Calculated properties

Task: estimate the DFT (r2SCAN) result for La2YMg9 (space group R-3m).
Answer: states at the Fermi level per eV per atom of its element (La 5d) 1.77, states at the Fermi level per eV per atom of its element (La 4f) 0.13 and states at the Fermi level per eV per atom of its element (Y 4d) 1.58

Task: estimate the DFT (r2SCAN) result for SrRhCuGe2 (space group I-4m2).
Answer: states at the Fermi level per eV per atom of its element (Sr 4d) 0.45, states at the Fermi level per eV per atom of its element (Rh 4d) 0.97, states at the Fermi level per eV per atom of its element (Cu 3d) 0.19, states at the Fermi level per eV per atom of its element (Ge 4s) 0.052 and states at the Fermi level per eV per atom of its element (Ge 4p) 0.48